Calculated properties

| Compound | Space group | Case | Functional | Remark | Result | lab value |
|---|---|---|---|---|---|---|
| AgAu₂Ge₂Si₃P₆ | I4̄2m, tetragonal | temperature: 300 | Boltzmann equation in r²SCAN | - | mean width of the phonons, as a share of their frequency, at 300 K by the Boltzmann equation in r2SCAN 8.27 % | - |
| Li3MgPd4Be16 | P-43m | - | r²SCAN | - | computed band gap 0.00 eV | - |
| tetragonal MnGa (110)/cubic LaAlO₃ (100) stack | - | - | r²SCAN+rVV10 | - | shortest distance across 2.05 Å; interface dipole 2.27 eV | - |
| BaMgZn₂Ga₂(112̄0) surface | P3̄m1, trigonal | 6.6 Å thick layer | HSE12s | - | density of states within about 0.2 eV of the Fermi level 0.289 states/eV per atom | - |
| SrPuO4 | C2/m | - | r²SCAN | - | net magnetic moment 0.33 μB per atom | - |
| MgNiZn | I4mm, tetragonal | - | r²SCAN | - | volume 14.1 Å³ per atom | - |
| pyroxene-type BiGaO₃ (010)/wurtzite-derived Zn₂PN₃ (100) stack | - | - | r²SCAN+rVV10 | - | work of separation 0.815 J/m²; shortest distance across 1.95 Å; interface dipole -1.64 eV | - |
| HfZrTi₂O₈ | Cm, monoclinic | - | r²SCAN | - | shortest distance from Zr to its first shell of neighbours 2.027 Å; longest distance from Zr to its first shell of neighbours 2.138 Å | - |
| Sr2BiInSe5 | Cmc21 | - | r²SCAN+rVV10 | - | quadrupole coupling size (In) 157 MHz; highest NQR line (In) 24.5 MHz | - |
| amorphous Al₂O₃-SiO₂-SrO (22.6 mol% SiO₂ and 16.1 mol% SrO, balance Al₂O₃) | - | - | r²SCAN+rVV10 | a learned potential made the glass | density 3.134 g/cm³; Young's modulus 117.966 GPa; mean coordination of the cations 4.667; mean bond length 1.912 Å; formation energy -3.202 eV/atom | - |
| BaPtRhO₆ | P312, trigonal | - | HSE | - | computed least direct gap 0.62 eV | - |
| MgSc₃Ir₂ | - | (110) surface slab, thickness t ≈ 9 Å (ordered-cell indices) | vdW-DF3-opt2 | doubtful | density of states within about 0.2 eV of the Fermi level 0.837 states/eV per atom | - |
| Cu₅AuGe₂ | I4/mmm, tetragonal | - | r²SCAN | - | plasma frequency 7.70 eV; rms Fermi velocity 9.91 ×10⁵ m/s; resistivity times mean free path 8.36 ×10⁻¹⁶ Ω m²; lowest plasma frequency 7.59 eV; highest plasma frequency 7.75 eV; resistivity times mean free path along best axis 8.33 ×10⁻¹⁶ Ω m² | - |
| rock-salt lead monoselenide | Fm3̄m, cubic | - | r²SCAN+rVV10, Reuss's bound at 300 K | - | Reuss bulk modulus at 300 K by r2SCAN 50.6 GPa | bulk modulus 54 GPa (cubic, from elastic constants) |
| ordered LuSe₀.₇₅S₀.₂₅ | Pm3̄m, cubic | - | r²SCAN | - | density of states within about 0.4 eV of the Fermi level 0.454 states/eV per atom | - |
| SrO2 | Pa-3 | - | DD-r²SCANH | - | computed band gap 6.81 eV | - |